First-principles data

compound & symmetry & theory & result \\
\hline
In$_{2}$Al$_{5}$Ga$_{3}$Sb$_{10}$ & Pm & PET-OMat-S (machine-learned potential) & cell volume 627.8 Å³; number of formula units Z 1 \\
PtAl$_{4}$ & I4/mmm & LDA & cell volume 151.4 Å³; number of formula units Z 2; volume per atom 15.14 Å³ \\
CaCd$_{2}$ZnSe$_{4}$ & R3m & LDA & cell volume (hexagonal axes, 24 atoms) 656.5 Å³ \\
rocksalt titanium(III) nitride & - & PBEsol & cell volume 75.00 Å³; number of atoms in the cell 8; volume per atom 9.376 Å³ \\
LaO$_{2}$ & I4/mmm & LDA & cell volume 77.33 Å³; number of formula units Z 2 \\
Hf$_{2}$TiZrS$_{8}$ & P2/m & PBE+D3(BJ) & cell volume (12 atoms) 249.3 Å³; volume per atom 20.77 Å³ \\
RbKCu$_{4}$Si$_{2}$ & P3m1 & r2SCAN & cell volume 188.2 Å³; number of formula units Z 1 \\
Ta$_{3}$W$_{5}$ & I$\bar{4}$m2 & PET-OMAD-S (machine-learned potential) & cell volume 261.1 Å³; number of formula units Z 2; volume per atom 16.32 Å³ \\